First-principles data

DFT (r2SCAN) gives Cu7S3Cl4 (space group I-4m2) a polarization contrast in reflectance at 555 nm of 10 points.
r²SCAN+rVV10 gives Ca3BiN (space group P6_3/mmc) a shear modulus of 22.9 GPa, a Young's modulus E of 58.1 GPa, a Poisson's ratio of 0.27, a density of 4.65 g cm⁻³, a hydrostatic bulk modulus of 41.7 GPa and a universal elastic anisotropy index of 3.2.